First-principles data

* orthorhombic CuHg2InS4 in Pmn21, #31: r2SCAN C_v(50 K) 75.2 J/(mol K), C_v(100 K) 124.8 J/(mol K), C_v(200 K) 171.2 J/(mol K), C_v(298 K) 185.6 J/(mol K), C_v(600 K) 196.0 J/(mol K), C_v(1000 K) 198.4 J/(mol K)
* monoclinic Be2Si2As3P in C2, #5: a learned potential, harmonic, at constant volume, without any electrons' part, on a structure that the potential relaxed and DFT didn't harmonic phonon heat capacity at 298 K calculated with a machine-learned potential 157.6 J/(mol K)
* pure Pd2In3: r2SCAN reaction volume change ΔV/V_0 (elements → compound) -8.15 %, ΔH_f -270.5 kJ/mol, energy relative to competing phases -20.5 kJ/mol, Young's modulus E 117 GPa, B_0 106 GPa, modulus of rigidity (G) 44 GPa
* orthorhombic PdCuS2 in Pmna, #53, lattice fixed to that of PtCuS2: PBEsol+DMFT electronic specific heat coefficient C_el/T 2.588 mJ/(mol K²)
* tetragonal LaNiGe3 in I4mm, #107: PBEsol+DMFT electronic specific heat coefficient C_el/T 2.805 mJ/(mol K²)
* ScTiZn2 in Fm-3m: r2SCAN convex hull distance ΔE_hull 39 meV per atom, E_coh per atom 3.21 eV/atom, density of states at the Fermi energy 0.46 per eV per atom, γ_band 4.36 mJ/(mol K²), crystallographic density D_x 5.46 g/cc
* Cd2TeS in P-4m2: r2SCAN+rVV10 vibrational entropy at 50 K 34.8 J/(mol K), vibrational entropy at 100 K 74.8 J/(mol K), vibrational entropy at 200 K 132.0 J/(mol K), vibrational entropy at 298 K 168.8 J/(mol K), vibrational entropy at 600 K 237.2 J/(mol K), vibrational entropy at 1000 K 287.6 J/(mol K)
* monoclinic Gd3Sc2S7 in Cm, #8: r2SCAN convex hull distance ΔE_hull 0.0 meV per atom, E_coh per atom 5.71 eV/atom, density of states at the Fermi energy 0.14 per eV per atom, γ_band 4.0 mJ/(mol K²), crystallographic density D_x 5.02 g/cc
* CrFe in P4/nmm: r2SCAN convex hull distance ΔE_hull 211 meV per atom, E_coh per atom 3.87 eV/atom, density of states at the Fermi energy 0.60 per eV per atom, γ_band 2.82 mJ/(mol K²), crystallographic density D_x 7.28 g/cc
* tetragonal LaMg12 in I4/mmm, #139: r2SCAN convex hull distance ΔE_hull 0.0 meV per atom, E_coh per atom 1.95 eV/atom, density of states at the Fermi energy 0.37 per eV per atom, γ_band 11.3 mJ/(mol K²), crystallographic density D_x 2.27 g/cc
* Y2NiIr4P3 in P-4m2: r2SCAN convex hull distance ΔE_hull 39 meV per atom, E_coh per atom 6.16 eV/atom, density of states at the Fermi energy 0.29 per eV per atom, γ_band 6.9 mJ/(mol K²), crystallographic density D_x 11.48 g/cc, E_form (SOC) -0.995 eV/atom
* ScV2Ru3 in P4/mmm: r2SCAN convex hull distance ΔE_hull 15 meV per atom, E_coh per atom 5.82 eV/atom, density of states at the Fermi energy 0.71 per eV per atom, γ_band 10.02 mJ/(mol K²), crystallographic density D_x 8.71 g/cc